formula & space group & method & result \\
\hline
Ga5NP3As & R3m & LDA & conventional cell volume (hexagonal axes, Z = 3) 553.5 Å³ \\
Al1 As1 P1 Y1 & Cc, no. 9 & PET-OMat-S (machine-learned potential) & conventional cell volume (Z = 4) 359.6 Å³ \\
AlB5N6 & P3m1 & GFN1-xTB (tight binding) & conventional cell volume 81.15 Å³; number of formula units Z 1 \\
Ag2 S4 Si1 Zn1 & Pmn21, no. 31 & PET-OMat-S+D3(BJ) (machine-learned potential) & conventional cell volume 326.0 Å³; number of atoms in the cell 16; volume per atom 20.37 Å³ \\
Ba2 Cu3 Mg1 Sb4 & P-4m2, no. 115 & r²SCAN+rVV10 & conventional cell volume (10 atoms) 245.6 Å³; volume per atom 24.56 Å³ \\
Au10 Bi1 Sn1 & C2, no. 5 & PBE & conventional cell volume (24 atoms) 465.3 Å³; volume per atom 19.39 Å³ \\
aluminum oxide bromide (AlOBr) & Pca21, no. 29 & HSE06+D3 & conventional cell volume 235.3 Å³; number of formula units Z 4 \\
Se4 Si1 Zn2 & Fd-3m, no. 227 & PBEsol & conventional cell volume 1163 Å³; number of formula units Z 8; volume per atom 20.78 Å³ \\
Au1 La3 Ni2 & P4/mmm, no. 123 & HISS & conventional cell volume 143.3 Å³; number of formula units Z 1; volume per atom 23.88 Å³ \\
MgNiCu2Sb2 & I212121 & r²SCAN+rVV10 & conventional cell volume (Z = 4) 422.2 Å³; volume per atom 17.59 Å³ \\
Mo5Ag2 & C2/m & PBEsol & conventional cell volume (14 atoms) 219.8 Å³; volume per atom 15.70 Å³ \\
potassium yttrium tetrafluoride (KYF4) & P4/mmm, no. 123 & r2SCAN & conventional cell volume (Z = 1) 90.90 Å³ \\
Co1 Mg1 S2 & Cm, no. 8 & r²SCAN+rVV10 & conventional cell volume 2802 Å³; number of formula units Z 40 \\
SiGe & P21/m & PBE & conventional cell volume 176.7 Å³; number of formula units Z 4 \\
Ge2WO7 & C2221 & r²SCAN+rVV10 & conventional cell volume (Z = 4) 398.0 Å³ \\
Hf8 Pd1 Ru3 & P4/mmm, no. 123 & PET-OMat-S (machine-learned potential) & conventional cell volume 226.1 Å³; number of atoms in the cell 12 \\
As1 B1 In1 Sb1 & Pmm2, no. 25 & PBEsol & conventional cell volume 89.11 Å³; number of atoms in the cell 4 \\
P2 Si1 Sn1 & Cm, no. 8 & r²SCAN+D3(BJ) & conventional cell volume 562.1 Å³; number of formula units Z 6 \\
Cr1 Ta3 W4 & P4/mmm, no. 123 & PET-OMat-S (machine-learned potential) & conventional cell volume 130.5 Å³; number of atoms in the cell 8 \\
Ta4MoW & Cmmm & r2SCAN & conventional cell volume (12 atoms) 206.1 Å³ \\
Nb1 Ta5 W6 & Immm, no. 71 & r2SCAN & conventional cell volume 402.8 Å³; number of formula units Z 2 \\
GeWS2Se2 & C2/m & r²SCAN+rVV10 & conventional cell volume 256.3 Å³; number of atoms in the cell 12 \\
Br4 Fr2 I1 Sb1 & I4mm, no. 107 & HSE06 & conventional cell volume (16 atoms) 744.3 Å³; volume per atom 46.52 Å³ \\
Al1 Cu2 Ga1 O4 & Pmma, no. 51 & PBEsol & conventional cell volume 166.6 Å³; number of formula units Z 2 \\